Calculated properties

Task: estimate the PBEsol result for tetragonal InMoTi2Sc2 (P4/mmm, No. 123).
Answer: cell volume 113.6 Å³ and number of formula units Z 1

Q: What does r2SCAN give for C54 TiSi2 (Fddd)?
A: The cell volume is 335.2 Å³ and the number of formula units Z is 8.

Task: estimate the r2SCAN result for Sc2Cu2In (P4/mbm).
Answer: cell volume 179.1 Å³ and number of atoms in the cell 10

Task: estimate the PBEsol result for B2AsP (Pmc21).
Answer: cell volume 100.4 Å³ and number of atoms in the cell 8

Q: What does r2SCAN+D3(BJ)-ATM give for trigonal PdNaO6Br (P312, No. 149)?
A: The cell volume (9 atoms) is 108.8 Å³.

Task: estimate the r2SCAN result for trigonal Ti2Hg4Te3S (P-3m1, No. 164).
Answer: cell volume 1130 Å³ and number of formula units Z 4

Task: estimate the r2SCAN result for monoclinic MoPo2O7 (P21/c, No. 14).
Answer: cell volume (40 atoms) 583.6 Å³

Task: estimate the r2SCAN result for cubic ZnRhNiZr (F-43m, No. 216).
Answer: cell volume (Z = 4) 235.7 Å³

Task: estimate the PBE result for tetragonal Ag2Zr (I4/mmm, No. 139).
Answer: cell volume (Z = 2) 115.3 Å³

Task: estimate the r2SCAN+rVV10 result for Rb7Li5Cd3Mn2Fe2Se14 (F222).
Answer: cell volume (Z = 4) 3433 Å³

Q: What does RPBE give for alpha-quartz GeO2 (P3121, No. 152)?
A: The cell volume (Z = 3) is 136.3 Å³.

Q: What does r2SCAN+rVV10 give for rhombohedral TlCaSeCl (R3m, No. 160)?
A: The cell volume (hexagonal axes, 12 atoms) is 351.0 Å³.

Q: What does revTPSS give for orthorhombic PdSeTe (Pca21, No. 29)?
A: The cell volume is 259.6 Å³ and the number of atoms in the cell is 12.

Task: estimate the PBEsol result for rhombohedral V2MoC2 (R-3m, No. 166).
Answer: cell volume (hexagonal axes, Z = 3) 157.6 Å³ and volume per atom 10.50 Å³

Q: What does GFN1-xTB (tight binding) give for rhombohedral Al3In2NP4 (R3m, No. 160)?
A: The cell volume (hexagonal axes, Z = 3) is 653.0 Å³.

Q: What does r2SCAN give for hexagonal Ni3Mn3AsP2 (P-62m, No. 189)?
A: The cell volume is 113.3 Å³ and the number of formula units Z is 1.